First-principles data

According to r2SCAN + spin-orbit coupling, VInNa$_2$F$_8$ in Cmmm, #65 has a μ₀M_spin of 0.14 T.
At the r2SCAN + spin-orbit coupling level, AuAg$_5$F$_4$ in Cm, #8 shows a r2SCAN+SOC band gap of 1.05 eV.
At the r2SCAN+rVV10 with HSE06 band edges level, Er replacing In in ZB InAs (growth conditions most conducive to defect formation) shows a charge-state 0 formation energy (E$_F$ at the VB maximum) of 1.64 eV.
According to r2SCAN+rVV10 with HSE06 band edges, InSe/SnSe bilayer (remark: this method failed a lab check: barrier for holes) has a valence-band edge of SnSe above that of InSe of 1.721 eV.
At the r²SCAN level, a Ga$_2$MnCu$_3$Se$_6$(010) slab in Fdd2, #43 shows a surface formation energy of 0.5 J/m².
At the r2SCAN with HSE06 band edges level, N on O's site in KNaSmTaO5 in P4/nmm (site 2c at 0.25 0.25 0.96) shows a PL FWHM (300 K, electron capture, initial charge 0) of 0.67 eV.
According to r²SCAN, a Ru$_2$Mo(110) slab in C2/m, #12 (10.5 Å slab) has a mean NN distance of 2.540 angstrom, an extent of the slab's atomic coordinates along the surface normal of 9.752 angstrom and a shortest nearest-neighbor distance of 2.405 angstrom.
According to r²SCAN, Sr$_3$BO$_3$P in P6$_3$/mmc, #194 has a Fröhlich coupling constant α for electrons of 1.49, an electron polaron binding energy of 64 meV, an electron polaron effective mass of 0.42 m0, a Fröhlich coupling constant α for holes of 4.05, a polaronic binding energy of a hole of 184 meV and an average ħω_LO of 43 meV.